Calculated properties

| Compound | Space group | Method | Long-wavelength birefringence in the independent-particle approximation | Static refractive index in the independent-particle approximation |
|---|---|---|---|---|
| Mn2In2O7 | Fd-3m | r²SCAN+rVV10 with independent particles and HSE06's gap, at long wavelengths | 0.000 | 2.45 |